First-principles data

Compound	Space group	Method	Unit-cell volume (Z = 4) [Å³]
AlCl3	C2/m	HSE06	424.6